Computed values

Formula; Space group; Case; Method; Remark; Result
monoclinic YScO2Se; P21/m; Mg-for-Y substitution (Mg(Y)), under the most favorable growth conditions for the defect; r2SCAN with HSE06 band edges; further charges may be stable; "formation energy E_f of the defect with charge 0 for a Fermi level at the top of the valence band 1.42 eV; formation energy E_f of the defect with charge -1 for a Fermi level at the top of the valence band 1.94 eV"
orthorhombic SrCaZnBi2; Cmc21; hole carriers; r2SCAN with spin–orbit coupling; The undoped crystal's own electrons and holes change the coefficient by 10 μV/K or more up to 10¹⁹ per cm³ at 300 K, up to 10²⁰ at 600 K and up to 10²⁰ at 900 K, and the second set's often at heavier doping and lower temperature too. Those values, of which some even have their sign reversed, hang on the overlap, and on giving electrons and holes the same relaxation time. r2SCAN can close a real gap. HSE06 gives these bands no gap; "(S²σ/τ)_max at T = 300 K 1.8 ×10¹⁰ W/(m K² s); (S²σ/τ)_max at T = 600 K 6.2 ×10¹⁰ W/(m K² s); (S²σ/τ)_max at T = 900 K 11 ×10¹⁰ W/(m K² s)"
orthorhombic Sc3Mg4In; Immm; -; r²SCAN; -; D(EF) 0.60 per eV per atom
orthorhombic MoCr2Si; Ama2; -; r²SCAN; -; "PDOS(EF) of molybdenum 4d orbitals per eV per atom of Mo 0.39; PDOS(EF) of chromium 3d orbitals per eV per atom of Cr 0.69; PDOS(EF) of silicon 3p orbitals per eV per atom of Si 0.13"
Sc3Rh2; P4/mmm; -; r²SCAN; -; "imaginary dielectric function ε2 (interband only) at 3 eV 7.5; imaginary dielectric function ε2 (interband only) at 5 eV 10"
trigonal Y3Ga5SiO14; P3; -; r²SCAN; -; "calculated aV (lowest direct gap) -5.74 eV; modulus of hydrostatic compression 142 GPa"
B2AsBi; P-4m2; on the lattice of B2AsSb; CAM-B3LYP; -; calculated minimum direct energy gap 4.034 eV
monoclinic Pt3Si (10-1)/orthorhombic PtO2 (100) contact; -; -; r2SCAN+rVV10 with HSE06 band edges; this method failed a lab check: a barrier's change between two metals on one substrate; "electron injection barrier 0.714 eV; hole injection barrier 1.40 eV"